Na2ZnGeO4 (space group #7), 600 K / r2SCAN / cubic forces at classical thermal displacements percent of harmonic 27 / four phonon percent of heat carrying phonons scattering 16 / tunnelling percent of conductivity 18
BaVSi2O7 (space group Cmcm), at 300 K / r2SCAN+U / cubic forces at classical thermal displacements percent of harmonic 14 / four phonon percent of heat carrying phonons scattering 11 / tunnelling percent of conductivity 6
Y3FeO6 (space group #36), 300 K / r2SCAN+U / cubic forces at classical thermal displacements percent of harmonic 16 / four phonon percent of heat carrying phonons scattering 5 / tunnelling percent of conductivity 8
K2NiAs2 (space group #63), 300 K / r2SCAN+rVV10 / cubic forces at classical thermal displacements percent of harmonic 23 / four phonon percent of heat carrying phonons scattering 11 / tunnelling percent of conductivity 12
KLiMn2Si4O12 (space group C2/m), at 600 K / r2SCAN+U / cubic forces at classical thermal displacements percent of harmonic 20 / four phonon percent of heat carrying phonons scattering 31 / tunnelling percent of conductivity 31
AgBS2 (space group R3c), at 300 K / r2SCAN / cubic forces at classical thermal displacements percent of harmonic 17
Na3AuO2 (space group P42/mnm), at 300 K / r2SCAN / cubic forces at classical thermal displacements percent of harmonic 25 / four phonon percent of heat carrying phonons scattering 11 / tunnelling percent of conductivity 11
Ba3Sc2Bi4 (space group C2/m), at 300 K / r2SCAN+rVV10 / cubic forces at classical thermal displacements percent of harmonic 22 / four phonon percent of heat carrying phonons scattering 11 / tunnelling percent of conductivity 5
defect chalcopyrite magnesium gallium selenide, 600 K / r2SCAN+rVV10 / cubic forces at classical thermal displacements percent of harmonic 26 / four phonon percent of heat carrying phonons scattering 14 / tunnelling percent of conductivity 3
wurtz-stannite Li2CdGeS4, 300 K / r2SCAN / cubic forces at classical thermal displacements percent of harmonic 21 / four phonon percent of heat carrying phonons scattering 10 / tunnelling percent of conductivity 2
Sr4CrTaO8 (space group Cmmm), at 300 K / r2SCAN+U / cubic forces at classical thermal displacements percent of harmonic 13 / four phonon percent of heat carrying phonons scattering 15 / tunnelling percent of conductivity 11
Ba4Mn3ScO12 (space group #166), 600 K / r2SCAN+U / cubic forces at classical thermal displacements percent of harmonic 24 / four phonon percent of heat carrying phonons scattering 11 / tunnelling percent of conductivity 19
LaMn3Ga4O12 (space group #204), 600 K / r2SCAN+U / cubic forces at classical thermal displacements percent of harmonic 19
Bi2PdO4 (space group #130), 600 K / r2SCAN / cubic forces at classical thermal displacements percent of harmonic 24 / four phonon percent of heat carrying phonons scattering 11 / tunnelling percent of conductivity 14
LiFeGe2O6 (space group C2/c), at 300 K / r2SCAN+U / cubic forces at classical thermal displacements percent of harmonic 16 / four phonon percent of heat carrying phonons scattering 10 / tunnelling percent of conductivity 8
NaNiH3 (space group Pm-3m), at 300 K / r2SCAN / cubic forces at classical thermal displacements percent of harmonic 21 / four phonon percent of heat carrying phonons scattering 11 / tunnelling percent of conductivity 1